Computed values

r²SCAN gives the Mössbauer signal from 193Ir nuclei in Al₃Cu₂IrSc₃ in P6̄2m an Ir Mössbauer isomer shift with respect to iridium metal of 1.37 mm/s.
r²SCAN gives InGa3Sb3As in Pm (remark: doubtful: the gap is so narrow that the bands may be inverted) an orientationally averaged effective hole mass (harmonic average) of 0.062 m₀.